Simulation summary

1. AgAu4Ga (space group No. 74): r2SCAN meta-GGA ε2^inter(0.5 eV) 113, ε2^inter(0.75 eV) 57, ε2^inter(1 eV) 38, ε2^inter(1.25 eV) 25, ε2^inter(1.5 eV) 16, ε2^inter(2 eV) 7.3
2. Mn5Fe3 (space group Cmmm): r2SCAN meta-GGA ε2^inter(3 eV) 21, ε2^inter(5 eV) 7.0
3. CaY4Sb5 (space group No. 71): r2SCAN+rVV10 ε2^inter(3 eV) 9.9, ε2^inter(5 eV) 9.0
4. Ca2Pd4Bi3 (space group No. 64): r2SCAN meta-GGA ε2^inter(0.5 eV) 71, ε2^inter(0.75 eV) 46, ε2^inter(1 eV) 38, ε2^inter(1.25 eV) 25, ε2^inter(1.5 eV) 19, ε2^inter(2 eV) 13